Simulation summary

tetragonal Na₂Ti₂As₂O (space group I4/mmm, No. 139) by r²SCAN+rVV10 => volume 18 Å³/atom
monoclinic CuGaTeS (space group Cc, No. 9), holes by r²SCAN with spin–orbit coupling (remark: The undoped crystal's own electrons and holes change the coefficient by 10 μV/K or more up to 10¹⁸ per cm³ at 900 K, and the second set's often at heavier doping and lower temperature too. Those values hang on the gap, and on giving electrons and holes the same relaxation time. r2SCAN usually makes a gap too narrow. HSE06 gives these bands a gap of 1.55 eV) => Seebeck coefficient at 600 K (doping 1e+18 per cm³) 575 μV/K, Seebeck coefficient at 600 K (doping 1e+19 per cm³) 382 μV/K, Seebeck coefficient at 600 K (doping 1e+20 per cm³) 216 μV/K, Seebeck coefficient at 600 K (doping 1e+21 per cm³) 113 μV/K